Task: estimate the PBEsol result for PbZn₃SSe₃ (space group P3m1) (on the lattice of PbCd3SSe3).
Answer: hole effective mass m_h* harmonically averaged over directions 0.731 m₀

Q: What does PBEsol give for Zn5Se2S2Te (space group Imm2)?
A: The hole effective mass m_h* harmonically averaged over directions is 0.300 m₀, the Hill shear modulus is 29.73 GPa, the Hill-averaged Young's modulus is 77.55 GPa, the maximum phonon frequency at Γ (simulation cell) is 319.0 1/cm, the mixing enthalpy with respect to Imm2 Zn₅Se₄Te and Imm2 Zn₅S₄Te is 4.029 meV per atom and the Voigt-Reuss-Hill Poisson ratio ν_VRH is 0.304.

Q: What does SG4 give for NaAgZn₂F₆ (space group P4/mmm)?
A: The hole effective mass m_h* harmonically averaged over directions is 1.190 m₀.

Task: estimate the rVV10 result for AuN₂Te (space group P1̄) (remark: doubtful).
Answer: hole effective mass m_h* harmonically averaged over directions 1.746 m₀

Q: What does r2SCAN+D3(BJ) give for Ga₂SSeTe (space group Pm) (remark: doubtful)?
A: The hole effective mass m_h* harmonically averaged over directions is 0.444 m₀.

Q: What does PBEsol give for BaSe₂Mo₂O₁₁ (space group Cmc2₁) (+2.25% biaxial strain in the (010) plane, other dimensions held) (remark: doubtful)?
A: The hole effective mass m_h* harmonically averaged over directions is 4.210 m₀.

Q: What does r2SCAN give for In2AlAs3 (space group C2221)?
A: The hole effective mass m_h* harmonically averaged over directions is 0.144 m₀.

Q: What does PBEsol give for In2GaAl2N5 (space group I-4m2)?
A: The hole effective mass m_h* harmonically averaged over directions is 0.370 m₀, the Hill shear modulus is 81.03 GPa, the Hill-averaged Young's modulus is 209.7 GPa, the stiffness matrix element C11 is 309.3 GPa and the stiffness matrix element C12 is 61.33 GPa.